Computed values

PbSi6CGe6 (space group R3m) was studied in r2SCAN, where its volume of the conventional unit cell (hexagonal axes) equals 881.8 Å³, its number of formula units Z equals 3 and its volume per atom equals 21.00 Å³.

Within LDA, InGaSSe (space group Cm) is found to have a volume of the conventional unit cell (8 atoms) of 179.0 Å³ and a volume per atom of 22.38 Å³.

Within PET-MAD-S 1.6 (machine-learned potential), Cd3Te2Cl2 (space group I213) is found to have a volume of the conventional unit cell of 834.2 Å³ and a number of formula units Z of 4.

Within PBEsol, monoclinic Ga$_4$PSb$_3$ (space group Cm) is found to have a volume of the conventional unit cell of 419.9 Å³, a number of formula units Z of 2 and a volume per atom of 26.24 Å³.

cubic Ir$_2$CoGa (space group Fm-3m) was studied in r2SCAN, where its volume of the conventional unit cell equals 213.3 Å³ and its number of atoms in the cell equals 16.

hexagonal NbAu$_2$ (space group P6/mmm) was studied in RPBE, where its volume of the conventional unit cell (3 atoms) equals 53.70 Å³ and its volume per atom equals 17.90 Å³.

wurtzite GaN (space group P6$_3$mc) was studied in r2SCAN, where its volume of the conventional unit cell (4 atoms) equals 45.68 Å³.

Within PET-MAD-S 1.6 (machine-learned potential), tetragonal BaInN (space group P4/nmm) is found to have a volume of the conventional unit cell of 143.3 Å³ and a number of formula units Z of 2.

Within LDA, tetragonal Zn$_2$SSe (space group P-4m2) is found to have a volume of the conventional unit cell of 80.86 Å³, a number of formula units Z of 1 and a volume per atom of 20.21 Å³.

La3Pd4Ga4 (space group Immm) was studied in r2SCAN, where its volume of the conventional unit cell equals 473.4 Å³ and its number of atoms in the cell equals 22.

Within MACE-MPA-0 (machine-learned potential), LaHg3Al (space group I4mm) is found to have a volume of the conventional unit cell (Z = 2) of 246.9 Å³.

monoclinic BaC$_2$ (space group C2/c) was studied in PBEsol, where its volume of the conventional unit cell (Z = 4) equals 270.5 Å³ and its volume per atom equals 22.54 Å³.

Within r2SCAN, tetragonal MgNb$_2$Ir$_2$ (space group P4/mbm) is found to have a volume of the conventional unit cell of 173.0 Å³, a number of atoms in the cell of 10 and a volume per atom of 17.30 Å³.

Within r2SCAN, cubic W$_3$In (space group Pm-3n) is found to have a volume of the conventional unit cell (8 atoms) of 133.1 Å³.

trigonal SrAl$_2$Si$_2$ (space group P-3m1) was studied in r2SCAN, where its volume of the conventional unit cell equals 113.0 Å³, its number of formula units Z equals 1 and its volume per atom equals 22.61 Å³.

MgGeTi2O6 (space group R3) was studied in SevenNet-0 (machine-learned potential), where its volume of the conventional unit cell (hexagonal axes, 30 atoms) equals 339.2 Å³.